Computed values

## RbNaReBr6 (P-31c)
r2SCAN+rVV10 results
average Rb Bader charge: 0.86 e
average Na Bader charge: 0.87 e
average Re Bader charge: 1.52 e
average Br Bader charge: -0.54 e

## Mg5InSn3 (P63/mcm)
r2SCAN results
average Mg Bader charge: 1.48 e
average In Bader charge: -0.70 e
average Sn Bader charge: -2.24 e

## KLi3B4O8 (R-3)
r2SCAN results
average K Bader charge: 0.85 e
average Li Bader charge: 0.90 e
average B Bader charge: 2.42 e
average O Bader charge: -1.66 e

## Cu15Zn4In (P4/mmm)
r2SCAN results
average Cu Bader charge: -0.09 e
average Zn Bader charge: 0.23 e
average In Bader charge: 0.37 e

## SmCoSi (P4/nmm)
r2SCAN results
average Sm Bader charge: 1.33 e
average Co Bader charge: -0.56 e
average Si Bader charge: -0.77 e

## MgHgTe2 (P-4m2)
r2SCAN+rVV10 results
average Mg Bader charge: 1.60 e
average Hg Bader charge: 0.19 e
average Te Bader charge: -0.90 e

## C19H17Cl2PPd (P-1)
r2SCAN+rVV10 results
average Pd Bader charge: 0.42 e
average C Bader charge: -0.13 e
average P Bader charge: 2.02 e
average H Bader charge: 0.07 e
average Cl Bader charge: -0.50 e

## LaRh3Sn2 (P6/mmm)
r2SCAN results
average La Bader charge: 1.63 e
average Rh Bader charge: -0.78 e
average Sn Bader charge: 0.36 e

## FeAl2 (Cmcm)
r2SCAN results
average Fe Bader charge: -2.09 e
average Al Bader charge: 1.05 e

## C9H12N4O3 (P-1)
r2SCAN+rVV10 results
average C Bader charge: 0.63 e
average H Bader charge: 0.30 e
average O Bader charge: -1.29 e
average N Bader charge: -1.36 e

## Cs2LiNbS4 (P-1)
r2SCAN+rVV10 results
average Cs Bader charge: 0.82 e
average Li Bader charge: 0.89 e
average Nb Bader charge: 1.92 e
average S Bader charge: -1.11 e

## Co6ZnAl5 (Cmmm)
r2SCAN results
average Co Bader charge: -1.72 e
average Zn Bader charge: 0.14 e
average Al Bader charge: 2.03 e

## Ba2AuZn6Al (C2/m)
r2SCAN results
average Ba Bader charge: 1.22 e
average Au Bader charge: -1.15 e
average Zn Bader charge: -0.32 e
average Al Bader charge: 0.67 e

## Ca3AlSn2 (Pnma)
r2SCAN results
average Ca Bader charge: 1.35 e
average Al Bader charge: 0.26 e
average Sn Bader charge: -2.15 e

## Mg2Cu5Zn (P4/mmm)
r2SCAN results
average Mg Bader charge: 1.59 e
average Cu Bader charge: -0.60 e
average Zn Bader charge: -0.19 e

## HfInH (P-6m2)
r2SCAN results
average Hf Bader charge: 1.45 e
average In Bader charge: -0.71 e
average H Bader charge: -0.74 e

## Sr4Ag5Zn2 (P2/m)
r2SCAN results
average Sr Bader charge: 1.34 e
average Ag Bader charge: -0.86 e
average Zn Bader charge: -0.53 e

## K2SiH2F4 (C2/m)
r2SCAN results
average K Bader charge: 0.90 e
average Si Bader charge: 3.22 e
average H Bader charge: -0.72 e
average F Bader charge: -0.89 e

## La2PtAu3Zn4 (P-4m2)
r2SCAN results
average La Bader charge: 1.68 e
average Pt Bader charge: -1.10 e
average Au Bader charge: -1.11 e
average Zn Bader charge: 0.27 e

## Ba5Ge2As (I4/mcm)
r2SCAN results
average Ba Bader charge: 1.09 e
average Ge Bader charge: -1.66 e
average As Bader charge: -1.96 e

## YCo3Ni2 (P6/mmm)
r2SCAN results
average Y Bader charge: 1.70 e
average Co Bader charge: -0.24 e
average Ni Bader charge: -0.50 e

## V5Al2 (C2/m)
r2SCAN results
average V Bader charge: 0.07 e
average Al Bader charge: -0.18 e

## CsK2TeF (P4/mmm)
r2SCAN+rVV10 results
average Cs Bader charge: 0.74 e
average K Bader charge: 0.82 e
average Te Bader charge: -1.51 e
average F Bader charge: -0.88 e

## La3C2I3 (C2221)
r2SCAN+rVV10 results
average La Bader charge: 1.61 e
average C Bader charge: -1.32 e
average I Bader charge: -0.73 e